Computed values

## SrNi2B2C (112) (No. 139), spin polarisation off
r2SCAN meta-GGA results
workfunction: 3.51 eV

## Au2Cu3InSn6 (11-20) (No. 148), 11.2 Å thick film
r2SCAN+SOC results
workfunction: 4.33 eV